Computed values

Cd₂KCl₅ (Cmcm) / r2SCAN+rVV10 / electron effective mass m* 0.47 mₑ
CuTiZr₂ (P4/mmm) / DFT-r2SCAN / Zr 4d contribution to N(E_F) in states per eV per Zr atom 0.77 / Ti 3d contribution to N(E_F) in states per eV per Ti atom 0.49 / Cu 3d contribution to N(E_F) in states per eV per Cu atom 0.066
PdNiYGe₂ (I-4m2) / DFT-r2SCAN / interband ε_2 averaged over 800–2500 nm 25
wurtzite GaN (P63mc), interstitial N next to interstitial N / DFT-HSE06 / defect magnetic moment μ in the q = +2 state 0 Bohr magnetons / defect magnetic moment μ in the q = +1 state 1 Bohr magnetons / defect magnetic moment μ in the q = 0 state 0 Bohr magnetons
cubic perovskite OsKO₃ / DFT-r2SCAN / bulk elastic modulus 213 GPa
Rh2HfGa (P4/mmm) / DFT-r2SCAN / average QTAIM charge of Rh -1.00 e / average QTAIM charge of Hf 1.76 e / average QTAIM charge of Ga 0.25 e
FeSc₃C₄ (Immm) / DFT-r2SCAN / EFG tensor eigenvalue V_zz for Fe 3.22 ×10²¹ V/m² / (V_xx − V_yy)/V_zz at the Fe site 0.46 / EFG tensor eigenvalue V_zz for C 1.15 ×10²¹ V/m² / (V_xx − V_yy)/V_zz at the C site 0.79
amorphous Zr0.6Ti0.4O1.22N0.52 on GaN / DFT-r2SCAN (remark: a learned potential made the glass) / insulator density 4.832 g/cm³ / insulator ε_∞ 5.868